Calculated properties

r2SCAN+rVV10 gives Ta₂KTe₄ (space group C2/m, monoclinic) a D_calc of 7.32 g cm⁻³, an E_hull (compound itself excluded from the hull) of 7 meV atom⁻¹, a cohesive energy of 4.51 eV per atom and a DOS(EF) of 0.48 per eV per atom.